DFT results

LiFe5S8 (R-3m, rhombohedral) | r2SCAN linear response, Monte Carlo | Curie point from linear-response theory: 970 K
Li2MnAgP2 (I-42d, tetragonal), transition: Curie | r2SCAN linear response, Monte Carlo | Curie point from linear-response theory: 461 K